zinc sulphide (ZnS) (P3m1, no. 156); r²SCAN; electron Fröhlich coupling constant 0.534; e⁻ polaron binding energy 23 meV; electron polaron effective mass 0.21 m0; mean LO phonon frequency ωLO 42 meV